Simulation summary

Task: estimate the PET-MAD-S 1.6 (machine-learned potential) result for cubic perovskite SrSiO3.
Answer: volume of the unit cell 49.22 Å³ and number of formula units Z 1